1. V4Si3Ge (R3): HSE formation energy -0.46 eV per atom
2. gold indium antimonide (Au3InSb2) (#139): r2SCAN+rVV10 (remark: doubtful: it includes the strain energy of another functional's geometry) formation energy -0.10 eV per atom
3. Fr2LiGa3F12 (R-3m): r²SCAN formation energy -3.03 eV per atom
4. BaSr2RuO5 (Immm): r²SCAN formation energy -2.48 eV per atom
5. intermetallic IrRu4Ni3 (#10): HSE formation energy 0.24 eV per atom
6. UIr2 (Fd-3m): r²SCAN formation energy -0.68 eV per atom
7. CaCu2ZnSi (Imm2): r²SCAN formation energy -0.26 eV per atom
8. CaAl9HfO15(BO3) (#176): r²SCAN formation energy -3.33 eV per atom
9. intermetallic ScCuZn (#189): r²SCAN formation energy -0.34 eV per atom
10. Rb3K2AtO6 (#12): r²SCAN formation energy -1.25 eV per atom
11. MgAlSiP3 (#9): r²SCAN formation energy -0.58 eV per atom
12. intermetallic NiIn3 (#63): r²SCAN formation energy -0.08 eV per atom
13. intermetallic PdRh2Zn (#119): SCAN+rVV10 formation energy -0.18 eV per atom
14. intermetallic LiBa2AuBi2 (#187): r2SCAN+rVV10 formation energy -0.97 eV per atom
15. AlPS4 (#12), ultrathin sheet, number of layers: 1: r2SCAN+D4 (remark: doubtful: it includes the strain energy of another functional's geometry) formation energy -0.70 eV per atom
16. Cd3Zn3S2Te4 (Pm): DFT-LDA (remark: doubtful: it includes the strain energy of another functional's geometry) formation energy -0.42 eV per atom